Computed values

| Crystal | Symmetry | System | Functional | Remark | Result | observed |
|---|---|---|---|---|---|---|
| Sr2MnRuO6 | P4/mmm | - | r2SCAN meta-GGA | - | atomic volume 11.8 Å³/atom | - |
| Bi₂MgO₆Te | No. 146 | - | HSE06 hybrid DFT | - | calculated band gap 3.54 eV | - |
| dicobalt nitride | No. 58 | - | DFT (PBEsol) | - | ρ 8.29 g/cm3; DOS(EF) 0.97 per eV per atom | density = 7.66 g/cm³ (X-ray density) |
| ZnCuCaSi₂ | No. 119 | - | r2SCAN+rVV10 | - | ΔHf -0.42 eV/atom | - |
| Zn₂Eu₂S₃F₂ | No. 119 | - | DFT (PBE) | - | atomic volume 19.2 Å³/atom | - |
| Li₂GeAs₂ | No. 15 | - | HSE06 hybrid DFT | - | calculated band gap 0.31 eV | - |
| aluminum tantalate | No. 13 | - | HSE06 hybrid DFT | - | calculated direct band gap 5.56 eV | - |
| MnAgP₂S₆ | No. 5 | - | r2SCAN+rVV10 | - | ρ 3.36 g/cm3; energy relative to competing phases 8 meV atom⁻¹; cohesive energy Ec 3.66 eV/atom | - |
| BiSbSe₃ | - | 2D sheet, 180°-twisted bilayer, Se-on-Se stacking | HSE06 hybrid DFT | doubtful: it includes the strain energy of another functional's geometry | interlayer binding energy of the bilayer -0.038 J/m^2 | - |
| MoO₂Cl₂·H₂O | No. 31 | - | r2SCAN meta-GGA | - | ε_inf 3.57 | - |
| MgZnTe2 | P-4m2 | +1% biaxial strain in the (001) plane | DFT (PBE) | - | calculated Eg (direct) 1.571 eV | - |
| MnPTe3 | R-3 | - | r2SCAN with spin-orbit coupling, self-consistent | - | magnetic anisotropy energy density K calculated self-consistently with r²SCAN -1.51 MJ/m³; MAE per magnetic atom (r2SCAN, self-consistent) -1.364 meV | - |